{"formula": "ordered Zr₀.₅Ti₀.₅O₂", "sg": "C2/m", "xc": "PET-OMAD-S (machine-learned potential)", "unit cell volume (24 atoms) [Å³]": 304.8}
{"formula": "WSTe", "sg": "P6̄m2", "xc": "DFT-LDA", "unit cell volume [Å³]": 122.1, "number of atoms in the cell": 6}
{"formula": "CuNb3O8", "sg": "Ibam", "xc": "r²SCAN", "unit-cell volume (48 atoms) [Å³]": 541.0}
{"formula": "Sn₅C", "sg": "P1̄", "xc": "r²SCAN", "volume of the conventional unit cell [Å³]": 332.5, "number of formula units Z": 2, "volume per atom [Å³]": 27.71}
{"formula": "CoAuZn₃", "sg": "P3m1", "xc": "MACE-MPA-0 (machine-learned potential)", "unit cell volume [Å³]": 79.00, "number of formula units Z": 1}
{"formula": "Mg₆ZnIn₂", "sg": "P6̄2m", "xc": "GGA-PBEsol", "unit cell volume [Å³]": 191.5, "number of formula units Z": 1, "volume per atom [Å³]": 21.28}
{"formula": "KLiPt₃Zn₂Ga₃", "sg": "P4/nmm", "xc": "r2SCAN+rVV10", "unit cell volume [Å³]": 357.0, "number of formula units Z": 2}
{"formula": "L12 Pd₃Sn", "sg": "Pm3̄m", "xc": "vdW-DF3-opt1", "volume of the conventional unit cell (Z = 1) [Å³]": 63.43}
{"formula": "glaserite-type K₃LuV₂O₈", "xc": "GGA-PBEsol", "conventional cell volume (Z = 1) [Å³]": 221.7}
{"formula": "Ti₂ZrRuN₄", "sg": "P6̄m2", "xc": "PET-MAD-S 1.6 (machine-learned potential)", "conventional cell volume (Z = 1) [Å³]": 83.46, "volume per atom [Å³]": 10.43}
{"formula": "RbPuCl₆", "sg": "P3̄1c", "xc": "r2SCAN+U", "unit cell volume [Å³]": 543.4, "number of atoms in the cell": 16, "volume per atom [Å³]": 33.96}
{"formula": "Hf₅SnSe₁₂", "sg": "F222", "xc": "PET-OMat-S (machine-learned potential)", "unit cell volume [Å³]": 1913, "number of atoms in the cell": 72}
{"formula": "NbMoN₂", "sg": "Imm2", "xc": "PET-MAD-S 1.6 (machine-learned potential)", "unit cell volume [Å³]": 83.48, "number of atoms in the cell": 8}
{"formula": "Ga₆N₂P₃As", "sg": "P3m1", "xc": "r2SCAN-L", "unit cell volume (12 atoms) [Å³]": 211.7}
{"formula": "Co₂NiAg₃", "sg": "P3m1", "xc": "MACE-MPA-0 (machine-learned potential)", "volume of the unit cell [Å³]": 88.11, "number of atoms in the cell": 6}
{"formula": "NaCrSn₂S₆", "sg": "P3̄1m", "xc": "r2SCAN+rVV10", "cell volume V (10 atoms) [Å³]": 233.6}
{"formula": "ZrW2S4Se2", "sg": "P-3m1", "xc": "GFN1-xTB (tight binding)", "unit-cell volume (Z = 1) [Å³]": 168.7}
{"formula": "ZnP₂", "sg": "R3m", "xc": "optPBE-vdW", "cell volume V (hexagonal axes) [Å³]": 152.4, "number of formula units Z": 3, "volume per atom [Å³]": 16.93}
{"formula": "MgBeSe₂", "sg": "R3̄m", "xc": "GGA-PBE", "volume of the unit cell (hexagonal axes, 12 atoms) [Å³]": 213.3, "volume per atom [Å³]": 17.78}
{"formula": "Ni(BF₄)F", "sg": "I4̄", "xc": "r2SCAN+U+rVV10", "unit-cell volume [Å³]": 603.7, "number of formula units Z": 8}
{"formula": "NiTcO₃", "sg": "R3", "xc": "r2SCAN+U", "unit cell volume (hexagonal axes) [Å³]": 627.0, "number of formula units Z": 12, "volume per atom [Å³]": 10.45}
{"formula": "Li₃SbNi₂O₆", "sg": "C2/m", "xc": "PBE+U", "cell volume V (24 atoms) [Å³]": 231.1, "volume per atom [Å³]": 9.630}
{"formula": "CdHg₂S₃", "sg": "Cc", "xc": "Stillinger-Weber (force field)", "cell volume (Z = 4) [Å³]": 600.7}
{"formula": "MnBeZn₂S₄", "sg": "I4̄2m", "xc": "PET-OMat-S (machine-learned potential)", "unit cell volume (Z = 2) [Å³]": 302.7}